We ran PBEsol on MgRh5 (R32) and found that its lowest zone-centre optic mode frequency (negative when imaginary) is 112.5 1/cm.
We ran HSE06 on tetragonal Ir1 Ni1 Si1 (P4<sub>2</sub>/mmc, no. 131) and found that its lowest zone-centre optic mode frequency (negative when imaginary) is 128.9 1/cm.
When monoclinic Ca2 La1 O6 Ta1 (C2/m, no. 12) is calculated with r2SCAN, the lowest zone-centre optic mode frequency (negative when imaginary) is -37.36 1/cm, the average high-frequency dielectric constant is 4.116 and the static refractive index n(0) averaged over directions is 2.029.
When NaLaIn2Cl6 (R3) is calculated with PBEsol, the lowest zone-centre optic mode frequency (negative when imaginary) is 43.17 1/cm, the average high-frequency dielectric constant is 3.532, the static refractive index n(0) averaged over directions is 1.879 and the extraordinary minus ordinary refractive index is -0.024.
We ran PET-OMat-S (machine-learned potential) on Lu2O2Te (P-3m1) and found that its lowest zone-centre optic mode frequency (negative when imaginary) is 97.63 1/cm.
We ran r2SCAN on rhombohedral Al2 Ga3 P2 Sb3 (R3m, no. 160) (with the lattice vectors of Ga<sub>3</sub>Al<sub>2</sub>As<sub>2</sub>Sb<sub>3</sub>) and found that its lowest zone-centre optic mode frequency (negative when imaginary) is 38.82 1/cm.
We ran GAM on SC16 AlAs (with the lattice vectors of GaAs) and found that its lowest zone-centre optic mode frequency (negative when imaginary) is 90.42 1/cm.
We ran PET-OMat-S (machine-learned potential) on tetragonal Mg1 Nb2 Rh3 (P4/mmm, no. 123) and found that its lowest zone-centre optic mode frequency (negative when imaginary) is 79.47 1/cm.
We ran LDA on tetragonal Au1 Cs5 O2 Se1 (P4/mmm, no. 123) and found that its lowest zone-centre optic mode frequency (negative when imaginary) is 19.16 1/cm.
We ran r2SCAN on Ir2CuGa (Fm-3m) (on the lattice of Ir2CuAl) and found that its lowest zone-centre optic mode frequency (negative when imaginary) is 130.7 1/cm.
When PtCu2 (Fm-3m) (on the lattice of PtAl2) is calculated with MACE-MPA-0 (machine-learned potential), the lowest zone-centre optic mode frequency (negative when imaginary) is 127.1 1/cm.
When orthorhombic C3 Pb3 Si2 (Fmm2, no. 42) is calculated with PET-OMat-S (machine-learned potential), the lowest zone-centre optic mode frequency (negative when imaginary) is -146.0 1/cm.
We ran r2SCAN on SrBi2O6 (P-31m) (+4.5% biaxial strain in the (10-10) plane, other dimensions held) and found that its lowest zone-centre optic mode frequency (negative when imaginary) is 74.74 1/cm.
We ran r2SCAN on orthorhombic C5 Si2 Sn1 (Amm2, no. 38) and found that its lowest zone-centre optic mode frequency (negative when imaginary) is 88.87 1/cm.
We ran HSE06 on CoSn (P21/m) and found that its lowest zone-centre optic mode frequency (negative when imaginary) is 96.09 1/cm.
When tetragonal Hf1 In4 Ta1 (P4/mmm, no. 123) (ε<sub>biax</sub> = +2% in the (001) plane, all other strains zero) is calculated with PBEsol, the lowest zone-centre optic mode frequency (negative when imaginary) is 60.85 1/cm.